Computed values

[r²SCAN] PtPd [P63/mmc]: unit-cell volume (Z = 2) = 60.34 Å³
[GGA-PBE] Zr3TiO6S2 [Pm]: conventional cell volume = 176.3 Å³, number of formula units Z = 1